Formula & Case & Theory & Remark & Trap level σ over sites (vertical transition 0 → -1, energies from E_v) [eV] & Trap level σ over sites (vertical transition -1 → -2, energies from E_v) [eV] & Trap level σ over sites (vertical transition -2 → -3, energies from E_v) [eV] & Trap level σ over sites (vertical transition -3 → -2, energies from E_v) [eV] \\
\hline
amorphous Si3N4 & Ag on Si's site & HSE06 hybrid DFT & this method missed its lab check in oxides; a learned potential made the glass & 0.49 & 0.16 & 0.37 & 0.20 \\